DFT results

When ordered Mg<sub>0.5</sub>Zn<sub>1.5</sub>Pd (C2/m, #12) is calculated with r2SCAN meta-GGA, the plasma frequency is 5.74 eV, the r.m.s. Fermi speed is 7.95 ×10⁵ m/s, the ρ<sub>0</sub> × λ is 12.5 ×10⁻¹⁶ Ω m², the min. plasma freq. is 5.01 eV, the maximum plasma energy ħω_p is 6.54 eV and the product of bulk resistivity and mean free path (ρ<sub>0λ</sub>) along the optimal axis is 10.2 ×10⁻¹⁶ Ω m².